- BiCdS2Br (No. 12): r2SCAN+rVV10 cell volume V (Z = 4) 495.6 Å³
- PdAu2Ga (No. 69): HSE06 unit cell volume (32 atoms) 521.9 Å³, volume per atom 16.31 Å³
- Nb3Ni2 (No. 139): PBEsol unit cell volume 147.8 Å³, number of atoms in the cell 10
- PbSrHfSnO6 (No. 123): SevenNet-0 (machine-learned potential) unit-cell volume 282.2 Å³, number of atoms in the cell 20
- Nb3SbC (No. 63): PBEsol unit cell volume 318.2 Å³, number of atoms in the cell 20
- WMo2N3 (No. 187): PBE cell volume V 121.0 Å³, number of atoms in the cell 12, volume per atom 10.08 Å³
- La3Ru3Zn8 (No. 71): r2SCAN unit cell volume (Z = 2) 532.3 Å³, volume per atom 19.01 Å³
- Pb3S2Br2 (No. 12): PET-OMAD-S (machine-learned potential) unit cell volume 445.0 Å³, number of formula units Z 2